{"compound": "YPtGe(100) surface", "space_group": "Pnma", "system": "outermost layer a half layer of Y, subsurface Ge, Pt, Pt, Ge and 2 Y", "method": "r2SCAN", "outward relaxation of surface Y atoms relative to the slab center [Å]": -0.32}